Calculated properties

ordered GeTe$_{0.5}$Se$_{0.5}$ (space group R3m, #160), (11$\bar{2}$0) slab by r2SCAN => surface energy 0.32 J/m2
LuRuO$_4$ (space group P2$_1$/c, #14) by r2SCAN => hole mass (along b) 3.6 m_e, hole mass (along c) 5.2 m_e, hole mass (normal to the bc plane) 14 m_e